DFT results

crystal; symmetry; theory; cell volume (Z = 1) [Å³]; volume per atom [Å³]
PdIr3Ge2Si2; Pm; GGA-PBEsol; 118.9; 14.86